1. KClF [I4/mmm]: r²SCAN cell volume (Z = 4) 262.0 Å³
2. Mo2GeB2 [I-4m2]: r²SCAN cell volume 225.0 Å³, number of atoms in the cell 20
3. WCrRuPt [Pmmm]: r²SCAN cell volume 56.72 Å³, number of formula units Z 1
4. C12H16S2 [Pc]: r²SCAN+rVV10 cell volume (Z = 2) 556.8 Å³, volume per atom 9.280 Å³
5. KNaHfF6 [P312]: SevenNet-0 (machine-learned potential) cell volume (Z = 1) 163.5 Å³, volume per atom 18.16 Å³
6. LaYAl2O6 [Fm-3m]: GGA-PBE cell volume 429.4 Å³, number of formula units Z 4
7. YLuSc2InN5 [C2]: MACE-MPA-0 (machine-learned potential) cell volume 510.2 Å³, number of atoms in the cell 40, volume per atom 12.75 Å³
8. NiTe5 [P2/m]: GGA-PBEsol cell volume 161.0 Å³, number of atoms in the cell 6, volume per atom 26.83 Å³
9. Zr2Ni3Ge [P63/mmc]: r²SCAN cell volume 172.4 Å³, number of formula units Z 2
10. Li2Zn5TiS8 [P-4]: r²SCAN cell volume (Z = 1) 319.5 Å³
11. Na2MnScSe4 [P2/m]: r²SCAN cell volume (8 atoms) 177.8 Å³
12. Na5CuAs2 [C2/m]: PET-MAD-S 1.6 (machine-learned potential) cell volume (Z = 2) 357.4 Å³, volume per atom 22.34 Å³